Within r2SCAN+D4, monoclinic Zr₅Se₈ in Cm, #8 is found to have a barrier height for layer gliding of 1.31 meV/Å² and a sliding barrier ΔE_slide (larger value if there are two inequivalent gaps) of 1.31 meV/Å².
a-Si₂₈.₆K₉.₅O₆₁.₉ was studied in r2SCAN+rVV10 (remark: a learned potential made the glass; the cells have voids), where its dens. equals 2.19 g cm⁻³.
triclinic C₁₂H₂₃Al₂NO in P-1, #2 was studied in r2SCAN+rVV10, where its mean Bader effective charge QB of N equals -1.63 e, its mean Bader effective charge QB of H equals 0.03 e, its mean Bader effective charge QB of Al equals 2.40 e, its mean Bader effective charge QB of C equals -0.22 e and its mean Bader effective charge QB of O equals -1.26 e.
Within DFT (r2SCAN), monoclinic Au₃PtIr₂La₆ in C2/m, #12 is found to have an interband part of Im ε(ω) at a photon energy of 3 eV of 11 and an interband part of Im ε(ω) at a photon energy of 5 eV of 7.1.
Within DFT (r2SCAN), hexagonal Rh₂Cs₃F₉ in P6₃/mmc, #194 (absolute temperature 300 K) is found to have a frequency at which the normalised accumulated lattice thermal conductivity reaches 50% of 23 1/cm and a frequency at which the normalised accumulated lattice thermal conductivity reaches 90% of 76 1/cm.
Within r2SCAN+rVV10, monoclinic WLa₂BaO₇ in P2₁/c, #14 is found to have a total magnetic moment per atom of 0.0 μB per atom.
Within DFT (r2SCAN), orthorhombic AlLa₂Si₂ in Pbam, #55 is found to have a volume-normalised absorption cross-section of a small spherical particle in water over 400–700 nm of 14 μm²/μm³ and a volume-normalised absorption cross-section of a small spherical particle in water over 700–1350 nm of 4.6 μm²/μm³.
A substitutional Pr impurity at the Ca site in monoclinic AlCa₃N₃ in P2₁/c, #14 (Wyckoff position 4e (0.08, 0.14, 0.15), at the chemical potential limit most favorable to the defect) was studied in r2SCAN with HSE06 band edges (remark: further charges may be stable), where its formation energy (charge +1, Fermi level at VBM) equals -1.43 eV and its formation energy (charge -1, Fermi level at VBM) equals 5.57 eV.